PBEsol predicts that monoclinic Sc₂Ga₄AlInO₁₂ [C2] (-1% axial strain in the [100] direction) has a strain energy of 0.658 meV atom⁻¹ and a σ_uniaxial (tensile > 0) of -1.580 GPa. PET-OMat-S (machine-learned potential) predicts that TiNbNi2Zn2 [P-3m1] (+1% uniaxial strain along [1-100]) has a strain energy of 0.832 meV atom⁻¹ and a σ_uniaxial (tensile > 0) of 1.909 GPa.